Simulation summary

1. MgCdS2, (11-20) film, thickness ≈ 8 Å, indexed as {110} in the underlying cubic cell, Se substituted for the outermost S: HSE06@PBE calculated electronic band gap 2.96 eV